Antisite copper on the tantalum sublattice in TaCu₂AgSe₄ (space group P4̄2m, no. 111) was studied in DD-RSH-CAM (remark: further charges may be stable), where its (+1/−1) CTL above the VBM equals 0.78 eV, its (+1/−1) CTL below the CBM equals 2.03 eV, its (−1/−2) CTL above the VBM equals 1.69 eV, its (−1/−2) CTL below the CBM equals 1.13 eV, its (−2/−3) CTL above the VBM equals 2.34 eV and its (−2/−3) CTL below the CBM equals 0.47 eV.
La₃SbPN (space group P2₁/m, no. 11) was studied in r2SCAN+rVV10, where its Vzz(N) equals -1.34 ×10²¹ V/m², its quadrupole asymmetry parameter for nitrogen equals 0.20, its N quadrupolar coupling magnitude equals 0.661 MHz and its position of the highest-frequency peak in the nitrogen NQR spectrum equals 0.529 MHz.
Y5BTe4 (space group I4) was studied in r2SCAN+rVV10, where its imaginary part of the interband dielectric function at 0.5 eV equals 8.0, its imaginary part of the interband dielectric function at 0.75 eV equals 3.0, its imaginary part of the interband dielectric function at 1 eV equals 2.4, its imaginary part of the interband dielectric function at 1.25 eV equals 2.6, its imaginary part of the interband dielectric function at 1.5 eV equals 6.3 and its imaginary part of the interband dielectric function at 2 eV equals 5.5.
Within r2SCAN+rVV10, La₅P₄Te (space group Immm, no. 71) is found to have an occupied Te 5s band center relative to the Fermi level of -11.84 eV, a Te 5p orbital occupancy per atom of 4.3 and an occupied Te 5p band center relative to the Fermi level of -3.62 eV.